Computed values

Calculations on LaSbO4 in P21/c with DFT-r2SCAN yield a phonon contribution to the Helmholtz free energy (T = 50 K) of 64 meV/atom, a phonon contribution to the Helmholtz free energy (T = 100 K) of 62 meV/atom, a phonon contribution to the Helmholtz free energy (T = 200 K) of 51 meV/atom, a phonon contribution to the Helmholtz free energy (T = 298 K) of 33 meV/atom, a phonon contribution to the Helmholtz free energy (T = 600 K) of -59 meV/atom and a phonon contribution to the Helmholtz free energy (T = 1000 K) of -237 meV/atom.
With r2SCAN+rVV10, we obtain for P63/mmc ZrNi3(0001) on F-43m CdTe(111)B, fit 2 (remark: this method failed a lab check: work of separation) a W_sep of 1.98 J m⁻².
Calculations on Pa2Br5 in P21/m with DFT-HSE06 yield a calculated direct band gap of 1.21 eV.
With DFT-r2SCAN, we obtain for schafarzikite-type MgSb2O4 a high-frequency relative permittivity of 4.20, a lowest optical phonon frequency at Γ of 57 cm-1 and a maximum zone-center phonon frequency with LO-TO splitting of 751 cm-1.